Computed values

Q: What does DFT-r2SCAN give for monoclinic AuSnP (C2)?
A: The volume of the unit cell (Z = 4) is 277.5 Å³.

Task: estimate the r2SCAN+rVV10 result for CsPbBeCl5 (C2/c).
Answer: volume of the unit cell 978.9 Å³ and number of formula units Z 4

Q: What does PET-MAD-S 1.6+D3(BJ) (machine-learned potential) give for rhombohedral In$_{7}$AlSb$_{8}$ (R3m)?
A: The volume of the unit cell (hexagonal axes) is 1617 Å³ and the number of atoms in the cell is 48.

Task: estimate the DFT-PBEsol result for tetragonal AgLiZnGeTe$_{4}$ (I-4).
Answer: volume of the unit cell (16 atoms) 465.5 Å³ and volume per atom 29.09 Å³

Q: What does PET-OMat-S (machine-learned potential) give for orthorhombic PtCd$_{4}$ (Ccce)?
A: The volume of the unit cell is 496.9 Å³ and the number of atoms in the cell is 20.

Q: What does DFT-PBEsol give for La2BiO2 (I4/mmm)?
A: The volume of the unit cell (Z = 2) is 228.2 Å³.

Q: What does MACE-MPA-0 (machine-learned potential) give for trigonal AgCu$_{5}$ (P-3m1)?
A: The volume of the unit cell (Z = 1) is 79.28 Å³.

Q: What does DFT-r2SCAN give for Sr15MnGe16O48 (Cm)?
A: The volume of the unit cell (160 atoms) is 1755 Å³.

Task: estimate the PET-OMat-S (machine-learned potential) result for Ti3NbNi2Al6 (P2/m).
Answer: volume of the unit cell 179.9 Å³ and number of atoms in the cell 12

Task: estimate the DFT-r2SCAN result for monoclinic Ba$_{6}$Y$_{2}$Al$_{4}$O$_{15}$ (P2/c).
Answer: volume of the unit cell (54 atoms) 850.0 Å³

Task: estimate the B3LYP result for tetragonal FeSb$_{2}$O$_{4}$ (P4$_{2}$/mbc).
Answer: volume of the unit cell (28 atoms) 472.6 Å³

Task: estimate the DFT-PBEsol result for cubic Hf$_{3}$TiC$_{4}$ (Pm-3m).
Answer: volume of the unit cell 93.65 Å³ and number of formula units Z 1

Task: estimate the GFN1-xTB (tight binding) result for hexagonal WMo$_{3}$S$_{8}$ (P-6m2) (remark: doubtful: it relaxed to a cell whose proportions differ from the given one's by over 8%).
Answer: volume of the unit cell 210.7 Å³ and number of atoms in the cell 12

Task: estimate the r2SCAN+rVV10 result for trigonal CaIn$_{2}$AsP (P-3m1).
Answer: volume of the unit cell (10 atoms) 254.7 Å³

Q: What does DFT-PBE give for rhombohedral CoHfO$_{3}$ (R3c)?
A: The volume of the unit cell (hexagonal axes) is 346.3 Å³ and the number of formula units Z is 6.

Task: estimate the PET-OMat-S (machine-learned potential) result for tetragonal BaRh$_{2}$B$_{2}$ (I4/mmm).
Answer: volume of the unit cell 178.6 Å³, number of formula units Z 2 and volume per atom 17.86 Å³

Task: estimate the DFT-PBEsol result for Y2In2AlN5 (R-3m).
Answer: volume of the unit cell (hexagonal axes, Z = 3) 372.0 Å³

Q: What does DFT-r2SCAN give for tetragonal Rh$_{2}$PdGa$_{3}$ (P4/mmm)?
A: The volume of the unit cell is 83.40 Å³ and the number of atoms in the cell is 6.

Task: estimate the r2SCAN+rVV10 result for Ba2YTaO6 (I4/m).
Answer: volume of the unit cell 298.9 Å³ and number of atoms in the cell 20

Q: What does DFT-PBEsol give for hexagonal Ta$_{3}$VC$_{2}$ (P6$_{3}$/mmc)?
A: The volume of the unit cell is 155.5 Å³ and the number of atoms in the cell is 12.

Task: estimate the DFT-PBEsol result for tetragonal RuNiAl$_{2}$ (P4/mmm).
Answer: volume of the unit cell (4 atoms) 49.83 Å³

Q: What does r2SCAN+SOC give for Sr2Ag2Al (Immm)?
A: The volume of the unit cell (Z = 2) is 271.4 Å³.

Task: estimate the DFT-PBEsol result for monoclinic Cd$_{2}$Zn$_{2}$Se$_{3}$Te (Cm).
Answer: volume of the unit cell 424.3 Å³ and number of formula units Z 2

Task: estimate the DFT-HSE06 result for orthorhombic TaTi$_{3}$SiC$_{2}$ (Cmcm).
Answer: volume of the unit cell (Z = 4) 355.2 Å³ and volume per atom 12.68 Å³

Task: estimate the DFT-PBEsol result for MoRh2 (P21/m).
Answer: volume of the unit cell (6 atoms) 83.75 Å³

Task: estimate the r2SCAN+rVV10 result for Sr8Pd (Fm-3m).
Answer: volume of the unit cell 1803 Å³ and number of atoms in the cell 36

Q: What does DFT (LDA) give for monoclinic Rb$_{2}$MgZnSTe$_{2}$ (Cm)?
A: The volume of the unit cell is 430.7 Å³ and the number of atoms in the cell is 14.

Task: estimate the DFT-r2SCAN result for rhombohedral Sr$_{2}$AlSbO$_{6}$ (R-3m).
Answer: volume of the unit cell (hexagonal axes, 60 atoms) 711.6 Å³

Q: What does DFT-r2SCAN give for orthorhombic FeCoB (Fmmm)?
A: The volume of the unit cell (Z = 8) is 213.2 Å³ and the volume per atom is 8.883 Å³.

Task: estimate the PET-MAD-S 1.6 (machine-learned potential) result for tetragonal Ta$_{2}$Ga$_{3}$ (P4/m).
Answer: volume of the unit cell 159.7 Å³ and number of formula units Z 2

Task: estimate the PET-OMat-S (machine-learned potential) result for Co2CeGe2 (I4/mmm, tetragonal).
Answer: volume of the unit cell (10 atoms) 164.6 Å³ and volume per atom 16.46 Å³

Task: estimate the PBE+SOC result for gray tin (Sn).
Answer: volume of the unit cell 299.0 Å³ and number of atoms in the cell 8